compound	space group	functional	result
Cs2ZrSeCl4	P4mm, #99	PBE0	unit cell volume (Z = 1) 300.2 Å³
CoRu	P4/mmm	PET-OMat-S (machine-learned potential)	volume of the conventional unit cell (Z = 1) 24.33 Å³
LiYbCd	P-6m2	r2SCAN meta-GGA	cell volume (9 atoms) 225.3 Å³
Au5Al	P4/mmm, #123	r2SCAN meta-GGA	unit cell volume (Z = 1) 102.3 Å³; volume per atom 17.04 Å³
TaNbS2Te2	P3m1, #156	rev-vdW-DF2	unit cell volume (12 atoms) 275.0 Å³
MgCdGe2P4	I-4	r2SCAN meta-GGA	cell volume (16 atoms) 355.4 Å³
BaLa2O2	I4/mmm, #139	SevenNet-0 (machine-learned potential)	cell volume (10 atoms) 317.8 Å³
Hf3Fe2Ni	P4/mmm, #123	DFT (PBEsol)	unit cell volume 90.50 Å³; number of formula units Z 1
Cu25Al7	Fm-3m	r2SCAN meta-GGA	unit cell volume (Z = 4) 1537 Å³; volume per atom 12.01 Å³
SrNiAgZn	R3m, #160	SCAN+rVV10	unit cell volume (hexagonal axes, Z = 3) 252.9 Å³
tetragonal YOF	P4/nmm, #129	r²SCAN+rVV10	volume of the unit cell 79.32 Å³; number of formula units Z 2; volume per atom 13.22 Å³
C26H32N6NiO8	P-1	r²SCAN+rVV10	cell volume V (73 atoms) 624.2 Å³; volume per atom 8.550 Å³
CeRhBi	Pnma, #62	DFT (PBE)	unit cell volume (12 atoms) 301.3 Å³
Ac3Cu2CoO9	P-3m1	r²SCAN+U	volume of the unit cell 180.2 Å³; number of formula units Z 1
HfLiGe	I4/mmm, #139	DFT (PBEsol)	conventional cell volume 202.1 Å³; number of atoms in the cell 12
MnCo5Al4	R-3m, #166	r2SCAN meta-GGA	volume of the unit cell (hexagonal axes) 342.3 Å³; number of atoms in the cell 30